Simulation summary

Formula; Symmetry; Functional; Average energy of a set of vacancies [eV]
MnPd2; Pnma; DFT-r2SCAN; 1.52
ScTiNiSi2; Pmmn; DFT-r2SCAN; 2.16
Ru4AlGe3; P4/mmm; DFT-r2SCAN; 1.20
Sc2WAl3; P4_332; DFT-r2SCAN; 1.18
Sr2Ca3LaCu2Zn4Si6; C2/m; DFT-r2SCAN; 1.97
MgAg6Al3; P2_1/m; DFT-r2SCAN; 0.60